Calculated properties

[r2SCAN+U+rVV10] C2H6MnO6S (Fddd): bulk modulus = 39 GPa
[r²SCAN] YSb₃Te₆ (P2₁/m, No. 11): shear modulus = 10 GPa, Young's modulus = 26 GPa
[r²SCAN] YScZrO₅ (P1̄, No. 2): density = 4.97 g/cm³, cohesive energy = 7.28 eV/atom
[SevenNet-l3i5 (machine-learned potential)] alpha-AgGaO2 (R-3m), +2.25% biaxial strain in the (0001) plane: energy relative to the unstrained cell = 9.264 meV/atom, mean in-plane stress, positive in tension = 5.040 GPa
[PBEsol] NbPt₃ (Pm3̄m, No. 221), uniaxially strained by +1.5% along [001], zero transverse strain: calculated band gap = 0.0 eV
[PET-OMat-S (machine-learned potential)] NbMoS3Se (Cm), P substituting for Se (next to 3 Mo), 1 in 6 (remark: doubtful: it includes the strain energy of another functional's geometry): substitution energy = 1.3 eV
[r2SCAN+rVV10] mitrofanovite Pt₃Te₄: states at Fermi level with spin-orbit coupling = 0.30 per eV per atom
[LDA] ordered YTe₀.₅S₀.₅ (R3m, No. 160): mean Fermi velocity = 3.098 10⁵ m/s
[LDA] Ba₆Cd₂In (Fmmm, No. 69): net magnetic moment = 0.0 μB per atom
[HSE06] Li₃NpS₄ (Fmmm, No. 69) (remark: doubtful): calculated band gap = 0.8 eV
[r²SCAN] CuInAl4S8 (R3m), at 600 K: lattice thermal conductivity (a) = 2.3 W/(m K), lattice thermal conductivity (b) = 2.3 W/(m K), lattice thermal conductivity (c) = 2.7 W/(m K)
[r²SCAN] Eu₂O₂Br (C2/m, No. 12): net magnetic moment = 2.6 μB per atom
[r²SCAN] Ac₂H₅ (I4₁/amd, No. 141): reflectance (450 nm) = 15 %, reflectance (550 nm) = 24 %, reflectance (633 nm) = 27 %, reflectance (650 nm) = 27 %
[r²SCAN] NiPt5Zn2 (Pbam): states at the Fermi level per eV per atom of its element (Ni 3d) = 1.00, states at the Fermi level per eV per atom of its element (Pt 5d) = 0.63, states at the Fermi level per eV per atom of its element (Zn 3d) = 0.022
[r²SCAN] MgPd₄PtAs (P4/mmm, No. 123): states at Fermi level with spin-orbit coupling = 0.29 per eV per atom
[r2SCAN+rVV10 with HSE06 band edges] InBr₃ (R3̄, No. 148), substitutional Sn on the In site (Sn_In): emission width at 300 K (hole capture at charge 0) = 0.46 eV